Computed values

* ReCN (space group P6$_3$mc): DFT (r2SCAN) mass per unit volume 12.59 g/cm3, energy relative to the most stable decomposition products 23 meV per atom, E$_{coh}$ 6.67 eV/atom